PBEsol+DMFT gives Cu3Fe6Ir2Pd [P4/mmm] a long-time d-shell moment in the paramagnet (maximum over sites) of 2.530 Bohr magnetons and a largest equal-time local magnetic moment of any d shell of 2.758 Bohr magnetons.

r2SCAN gives Sc3Mg13 [Amm2] a formation energy of -0.02 eV atom⁻¹.